First-principles data

1. V₆CuPd (space group Pm-3): DFT-PBEsol (remark: doubtful) electron-phonon coupling constant λ 1.570, electrons' mean free path at 300 K 0.878 nm